At the WC level, AuScGe in P6₃mc, #186 (at 2.5 GPa) shows a calculated band gap of 0.00 eV.
According to optB88-vdW, PtPdGe₂ in Pmc2₁, #26 (1 + 1 superlattice) has a calculated band gap of 0.00 eV.
According to LDA, CuAu-type GaInP₂ has a calculated band gap of 0.94 eV. Measurements on Ga0.5In0.5P (alloy, F-43m) find a band gap of 1.9 eV (298 K, direct, random alloy (disordered Ga/In)).
According to r2SCAN, Ba₂AsO in C2/m, #12 has a calculated band gap of 0.34 eV.